First-principles data

Calculations on V2Fe3Zn in P4/mmm with r2SCAN meta-GGA yield a volume-normalised absorption cross-section of a small spherical particle in water over 400–700 nm of 11 μm²/μm³ and a volume-normalised absorption cross-section of a small spherical particle in water over 700–1350 nm of 3.4 μm²/μm³.
With r2SCAN meta-GGA, we obtain for Pt6AlGe in I-42m a volume-normalised absorption cross-section of a small spherical particle in water over 400–700 nm of 11 μm²/μm³ and a volume-normalised absorption cross-section of a small spherical particle in water over 700–1350 nm of 3.6 μm²/μm³.
Calculations on Ti2Ru5GeB2 in P4/mbm with r2SCAN meta-GGA yield a volume-normalised absorption cross-section of a small spherical particle in water over 400–700 nm of 7.7 μm²/μm³ and a volume-normalised absorption cross-section of a small spherical particle in water over 700–1350 nm of 3.5 μm²/μm³.
Calculations on La2Pd4Zn3Al in P-4m2 with r2SCAN meta-GGA yield a volume-normalised absorption cross-section of a small spherical particle in water over 400–700 nm of 26 μm²/μm³ and a volume-normalised absorption cross-section of a small spherical particle in water over 700–1350 nm of 4.9 μm²/μm³.
With r2SCAN meta-GGA, we obtain for BaAu5In in R-3m a volume-normalised absorption cross-section of a small spherical particle in water over 400–700 nm of 22 μm²/μm³ and a volume-normalised absorption cross-section of a small spherical particle in water over 700–1350 nm of 4.0 μm²/μm³.
Calculations on TbNi2B2 in C2/c with r2SCAN meta-GGA yield a volume-normalised absorption cross-section of a small spherical particle in water over 400–700 nm of 19 μm²/μm³ and a volume-normalised absorption cross-section of a small spherical particle in water over 700–1350 nm of 6.1 μm²/μm³.
With r2SCAN meta-GGA, we obtain for Sc2Rh5GeB2 in P4/mbm a volume-normalised absorption cross-section of a small spherical particle in water over 400–700 nm of 13 μm²/μm³ and a volume-normalised absorption cross-section of a small spherical particle in water over 700–1350 nm of 5.0 μm²/μm³.
Calculations on Y2RhSn in P4/mmm with r2SCAN meta-GGA yield a volume-normalised absorption cross-section of a small spherical particle in water over 400–700 nm of 16 μm²/μm³ and a volume-normalised absorption cross-section of a small spherical particle in water over 700–1350 nm of 5.1 μm²/μm³.
With r2SCAN meta-GGA, we obtain for Cu3ZnSi in R-3m a volume-normalised absorption cross-section of a small spherical particle in water over 400–700 nm of 16 μm²/μm³ and a volume-normalised absorption cross-section of a small spherical particle in water over 700–1350 nm of 2.4 μm²/μm³.
With r2SCAN meta-GGA, we obtain for Sr2MgAu4Si3 in P-4m2 a volume-normalised absorption cross-section of a small spherical particle in water over 400–700 nm of 20 μm²/μm³ and a volume-normalised absorption cross-section of a small spherical particle in water over 700–1350 nm of 7.9 μm²/μm³.
Calculations on Mg6Rh2Ag in P42/mnm with r2SCAN meta-GGA yield a volume-normalised absorption cross-section of a small spherical particle in water over 400–700 nm of 21 μm²/μm³ and a volume-normalised absorption cross-section of a small spherical particle in water over 700–1350 nm of 4.8 μm²/μm³.
With r2SCAN meta-GGA, we obtain for MgHfPtCu in F-43m a volume-normalised absorption cross-section of a small spherical particle in water over 400–700 nm of 23 μm²/μm³ and a volume-normalised absorption cross-section of a small spherical particle in water over 700–1350 nm of 6.2 μm²/μm³.